First-principles data

| crystal | symmetry | system | functional | remark | formation energy [eV/atom] | observed |
|---|---|---|---|---|---|---|
| tetragonal zinc manganese sulfide (ZnMnS₂) | I-42d, tetragonal | - | PBE | - | -0.71 | - |
| tetragonal copper arsenide (Cu₂As) | P4/nmm, tetragonal | - | r2SCAN | doubtful: it includes the strain energy of another functional's geometry | 0.00 | - |
| MnV2O7 | R-3 | - | r2SCAN+U | - | -2.15 | - |
| B2 LuMg | Pm-3m | - | r2SCAN | - | -0.04 | - |
| cubic lanthanum nickel silicide (LaNi₄Si₁₂) | Im-3, cubic | no spin | r2SCAN | - | -0.20 | - |
| hexagonal chromium chloride (CrCl₃) | P6₃/mcm, hexagonal | - | r2SCAN | - | -1.50 | CrCl3 (phase not stated): formation enthalpy -556.5 kJ/mol (298 K) |
| tetragonal cobalt nickel boride (Co₂Ni₄B₃) | I4/mcm, tetragonal | no spin | r2SCAN | - | -0.19 | - |
| BaMg3S4 | Pm-3m | - | PBEsol | - | -1.32 | - |
| tetragonal zirconium sulfide (ZrS) | P4/nmm, tetragonal | - | MACE-MPA-0 (machine-learned potential) | - | -1.47 | - |
| orthorhombic titanium iridium aluminum boride (Ti₂Ir₂AlB₂) | Cmmm, orthorhombic | - | r2SCAN | - | -1.05 | - |
| rhombohedral Ni-Be compound Ni₃Be₄ | R-3, rhombohedral | - | r2SCAN | - | -0.39 | - |
| rhombohedral rubidium tantalum oxide (RbTaO₃) | R3m, rhombohedral | - | r2SCAN | - | -2.83 | - |
| BiNiReO6 | P-1 | - | r2SCAN+U | - | -1.57 | - |
| In2AlP2As | I-4m2 | - | r2SCAN | - | -0.47 | - |
| SrGa2Se4 | Cccm | - | r2SCAN | - | -1.24 | - |
| monoclinic Mg₂BaSbAs | C2/m, monoclinic | - | PBEsol | - | -0.85 | - |